Calculated properties

chenite (CuH6O14Pb4S2) by DFT-r2SCAN => average Pb vibrational frequency ωav 76 cm^-1, average Cu vibrational frequency ωav 202 cm^-1, average H vibrational frequency ωav 1655 cm^-1, average S vibrational frequency ωav 657 cm^-1, average O vibrational frequency ωav 436 cm^-1
Ni5Sc (P6/mmm, #191) by DFT-r2SCAN => average Sc vibrational frequency ωav 159 cm^-1, average Ni vibrational frequency ωav 206 cm^-1
Li2SeO4·H2O (P2_1, #4) by DFT-r2SCAN => average Li vibrational frequency ωav 418 cm^-1, average H vibrational frequency ωav 1684 cm^-1, average Se vibrational frequency ωav 334 cm^-1, average O vibrational frequency ωav 433 cm^-1
Ag2PSe4 (Cmcm) by DFT-r2SCAN => average Ag vibrational frequency ωav 71 cm^-1, average P vibrational frequency ωav 335 cm^-1, average Se vibrational frequency ωav 122 cm^-1
B6CaHfO18Sr6 (R-3, #148) by DFT-r2SCAN => average Sr vibrational frequency ωav 131 cm^-1, average Ca vibrational frequency ωav 225 cm^-1, average Hf vibrational frequency ωav 166 cm^-1, average B vibrational frequency ωav 896 cm^-1, average O vibrational frequency ωav 464 cm^-1
AgMn3O8 (C2/m, #12) by r2SCAN+U => average phonon frequency ⟨ω⟩ 366 cm^-1, ΘD from the first moment of the phonon DOS 703 K, widest phononic band gap 153 cm^-1, vibrational zero-point energy 68.2 meV atom⁻¹, mass-specific isochoric heat capacity at 298 K 0.564 J/g·K
Al2O12P3Rb3 (Cmc2_1, #36) by DFT-r2SCAN => average Rb vibrational frequency ωav 77 cm^-1, average Al vibrational frequency ωav 490 cm^-1, average P vibrational frequency ωav 645 cm^-1, average O vibrational frequency ωav 506 cm^-1
Na4HgAs2 (R-3m) by r2SCAN+rVV10 => average Na vibrational frequency ωav 144 cm^-1, average Hg vibrational frequency ωav 69 cm^-1, average As vibrational frequency ωav 130 cm^-1
ErMn2O5 (Pbam) by r2SCAN+U => average Er vibrational frequency ωav 134 cm^-1, average Mn vibrational frequency ωav 326 cm^-1, average O vibrational frequency ωav 467 cm^-1
NiTiO3 (nickel titanium oxide) (R3c, #161) by r2SCAN+U => average Ni vibrational frequency ωav 221 cm^-1, average Ti vibrational frequency ωav 317 cm^-1, average O vibrational frequency ωav 447 cm^-1
GaIrS3 (P2_1/m, #11) by r2SCAN+rVV10 => average Ga vibrational frequency ωav 171 cm^-1, average Ir vibrational frequency ωav 155 cm^-1, average S vibrational frequency ωav 297 cm^-1
F6Ni2Sr (P-31m, #162) by r2SCAN+U => average Sr vibrational frequency ωav 138 cm^-1, average Ni vibrational frequency ωav 237 cm^-1, average F vibrational frequency ωav 288 cm^-1
Co2PtS4 (Fd-3m, #227) by DFT-r2SCAN => average Co vibrational frequency ωav 228 cm^-1, average Pt vibrational frequency ωav 104 cm^-1, average S vibrational frequency ωav 301 cm^-1
K2Mn2O15Si4Zn4 (Imm2, #44) by r2SCAN+U => average K vibrational frequency ωav 134 cm^-1, average Zn vibrational frequency ωav 186 cm^-1, average Mn vibrational frequency ωav 208 cm^-1, average Si vibrational frequency ωav 587 cm^-1, average O vibrational frequency ωav 479 cm^-1
Cu6MoSe8Ti (P-42m, #111) by DFT-r2SCAN => average phonon frequency ⟨ω⟩ 165 cm^-1, ΘD from the first moment of the phonon DOS 316 K, widest phononic band gap 61 cm^-1, vibrational zero-point energy 30.6 meV atom⁻¹, mass-specific isochoric heat capacity at 298 K 0.324 J/g·K
Ba3Se7Th (Imm2, #44) by r2SCAN+rVV10 => average Ba vibrational frequency ωav 87 cm^-1, average Th vibrational frequency ωav 100 cm^-1, average Se vibrational frequency ωav 126 cm^-1
GeN2OSi (P2_1, #4) by DFT-r2SCAN => average Ge vibrational frequency ωav 298 cm^-1, average Si vibrational frequency ωav 557 cm^-1, average O vibrational frequency ωav 493 cm^-1, average N vibrational frequency ωav 666 cm^-1
Ca3Sb2 (P-3m1) by r2SCAN+rVV10 => average Ca vibrational frequency ωav 155 cm^-1, average Sb vibrational frequency ωav 96 cm^-1
InSbTe3 (P2_1/m, #11) by r2SCAN+rVV10 => average phonon frequency ⟨ω⟩ 92 cm^-1, ΘD from the first moment of the phonon DOS 176 K, widest phononic band gap 0 cm^-1, vibrational zero-point energy 17.1 meV atom⁻¹, mass-specific isochoric heat capacity at 298 K 0.198 J/g·K
Mg2HgTe3 (Cc) by r2SCAN+rVV10 => average Mg vibrational frequency ωav 228 cm^-1, average Hg vibrational frequency ωav 58 cm^-1, average Te vibrational frequency ωav 98 cm^-1
Bi2MgO6Sn (R3, #146) by DFT-r2SCAN => average Bi vibrational frequency ωav 100 cm^-1, average Mg vibrational frequency ωav 313 cm^-1, average Sn vibrational frequency ωav 212 cm^-1, average O vibrational frequency ωav 394 cm^-1
OSc6Sn2 (P-3m1, #164) by DFT-r2SCAN => average Sc vibrational frequency ωav 190 cm^-1, average Sn vibrational frequency ωav 113 cm^-1, average O vibrational frequency ωav 337 cm^-1
Ag2Cr2RhS6 (C2/m, #12) by DFT-r2SCAN => average Ag vibrational frequency ωav 82 cm^-1, average Cr vibrational frequency ωav 214 cm^-1, average Rh vibrational frequency ωav 184 cm^-1, average S vibrational frequency ωav 277 cm^-1
O4TaV (P2/c, #13) by r2SCAN+U => average Ta vibrational frequency ωav 175 cm^-1, average V vibrational frequency ωav 287 cm^-1, average O vibrational frequency ωav 463 cm^-1